Computed values

formula, symmetry, method, result
zinc-blende magnesium selenide, -, DFT-PBEsol, unit cell volume (8 atoms) 209.2 Å³
LuAu2Al, "Fm-3m, #225", DFT (r2SCAN), unit cell volume 299.5 Å³; number of atoms in the cell 16
CoAgAl6, "R3m, #160", DFT-PBEsol, "unit cell volume (hexagonal axes, Z = 3) 366.3 Å³"
CdHg2Se3, "Imm2, #44", MACE-MPA-0 (machine-learned potential), unit cell volume (Z = 2) 370.1 Å³
SiGe, "I212121, #24", GFN1-xTB (tight binding), unit cell volume 369.6 Å³; number of formula units Z 8
Zr4Co2In3Ga2, P2/m, DFT (r2SCAN), unit cell volume 210.2 Å³; number of formula units Z 1; volume per atom 19.11 Å³
HgMg2SeTe2, "I-4m2, #119", WC, unit cell volume (12 atoms) 372.9 Å³
Cu2MnBr4, "I-42m, #121", r2SCAN+U+rVV10, unit cell volume 353.5 Å³; number of formula units Z 2
SiGeO4, "I-4, #82", PET-OMAD-S (machine-learned potential), unit cell volume 185.7 Å³; number of atoms in the cell 12
Li2MnH4, Pbam, DFT (r2SCAN), unit cell volume 120.1 Å³; number of atoms in the cell 14
Li5Al2, "C2/c, #15", DFT (r2SCAN), unit cell volume 472.8 Å³; number of formula units Z 4; volume per atom 16.89 Å³
Ag3AuO6, P1, SevenNet-l3i5 (machine-learned potential), unit cell volume 135.8 Å³; number of formula units Z 1
Ag3Ge2, "Pmma, #51", DFT (r2SCAN), unit cell volume (Z = 4) 395.0 Å³; volume per atom 19.75 Å³
ScGa3O6, "P-6m2, #187", DFT-PBEsol, unit cell volume 109.3 Å³; number of formula units Z 1
LaOCl, P4/nmm, DFT-PBE, unit cell volume 120.0 Å³; number of formula units Z 2
HfZr4N, "C2/c, #15", DFT (r2SCAN), unit cell volume 478.1 Å³; number of atoms in the cell 24